DFT results

Crystal & Space group & Functional & Result \\
\hline
Al$_4$GeO$_8$ & C2/m & GGA-PBEsol & unit cell volume 259.2 Å³; number of formula units Z 2 \\
ErSmTa2Co22 & Cm & GGA-PBE & unit cell volume 655.7 Å³; number of formula units Z 2 \\
Co-Pt compound CoPt$_2$ & I4/mmm & GGA-PBEsol & cell volume V 81.82 Å³; number of atoms in the cell 6; volume per atom 13.64 Å³ \\
Al$_2$PAs & P2$_1$3 & PET-OMAD-S (machine-learned potential) & unit cell volume 316.2 Å³; number of formula units Z 4 \\
Ru-Ga-Al compound Ru$_5$GaAl$_4$ & P4/mmm & r²SCAN & cell volume V 133.0 Å³; number of formula units Z 1 \\
zinc-blende ZnSe & - & r²SCAN & cell volume (Z = 4) 181.8 Å³ \\
Pt-Sn compound Pt$_2$Sn$_3$ & R-3c & GGA-PBEsol & volume of the unit cell (hexagonal axes) 677.2 Å³; number of formula units Z 6 \\
HfNbCSe & P-6m2 & GGA-PBEsol & unit cell volume (Z = 2) 118.7 Å³ \\
Si$_3$O$_5$NH & Cm & r²SCAN+rVV10 & unit cell volume (40 atoms) 646.0 Å³ \\
CoMg8 & P-62m & PET-OMat-S (machine-learned potential) & cell volume 187.8 Å³; number of formula units Z 1; volume per atom 20.86 Å³ \\
SrCrO$_2$ (strontium chromium oxide) & Amm2 & r²SCAN+U & cell volume V 343.2 Å³; number of formula units Z 6; volume per atom 14.30 Å³ \\
Sr-Mg-Ga compound SrMg$_4$Ga$_2$ & Cmmm & PET-OMAD-S (machine-learned potential) & cell volume 326.9 Å³; number of formula units Z 2 \\